Simulation summary

[r²SCAN] tetragonal MgCoAs [P4/nmm]: cell volume = 92.04 Å³, number of atoms in the cell = 6
[r²SCAN] IrCoSi4 [P4/mmm]: cell volume (Z = 1) = 82.67 Å³
[r²SCAN] tetragonal Sr₂Cu₂CoO₂S₂ [I4/mmm]: cell volume = 279.5 Å³, number of formula units Z = 2, volume per atom = 15.53 Å³
[r2SCAN+D3(BJ)] monoclinic Bi₃SbS₂Se₄ [Pm]: cell volume (Z = 1) = 276.4 Å³
[r²SCAN] La2Si3O9 [P63/m]: cell volume = 404.6 Å³, number of formula units Z = 2
[r²SCAN] cubic NH₄Ga₄F₁₂ [I4̄3m]: cell volume (Z = 2) = 475.0 Å³, volume per atom = 11.31 Å³
[r²SCAN] hexagonal Hf₄C₂AsTe [P6̄m2]: cell volume (Z = 1) = 133.2 Å³, volume per atom = 16.65 Å³
[r²SCAN] trigonal RbMgSbI₆ [P312]: cell volume = 416.8 Å³, number of atoms in the cell = 9, volume per atom = 46.31 Å³
[GGA-PBEsol] cubic NiGaAl [F4̄3m]: cell volume (Z = 4) = 176.7 Å³, volume per atom = 14.73 Å³
[GGA-PBEsol] tetragonal Y₄AgIn [P4/mmm]: cell volume = 161.2 Å³, number of atoms in the cell = 6, volume per atom = 26.87 Å³
[GGA-PBE] orthorhombic Ca₅Fe₂Sb₆ [Pbam]: cell volume (26 atoms) = 749.6 Å³, volume per atom = 28.83 Å³
[GGA-PBEsol] tetragonal NiCu₂Sn [P4/mmm]: cell volume = 53.15 Å³, number of atoms in the cell = 4
[HSE06] hexagonal Li₇Sb [P6̄m2]: cell volume (Z = 1) = 150.0 Å³
[MS2] half-Heusler LiCdP [F-43m]: cell volume (12 atoms) = 223.1 Å³, volume per atom = 18.59 Å³
[r²SCAN] tetragonal Ti₅NbSb₂ [P4̄m2]: cell volume = 142.2 Å³, number of atoms in the cell = 8
[r2SCANh] SrLaNiO4 [I4mm]: cell volume = 180.2 Å³, number of formula units Z = 2